DFT results

r²SCAN+U with independent particles and r²SCAN+U's gap, at 589 nm run on ZrV2O7 (Pa-3) finished: birefringence at 589 nm, if that lies below the direct gap = 0.000, refractive index at 589 nm, if that lies below the direct gap = 2.20